| formula | symmetry | theory | E_above_hull [meV atom⁻¹] | crystal binding energy relative to isolated atoms [eV per atom] | mass density [g/cc] |
|---|---|---|---|---|---|
| Fe4ZnGa11 | P2/m | r2SCAN | 22 | 3.29 | 7.00 |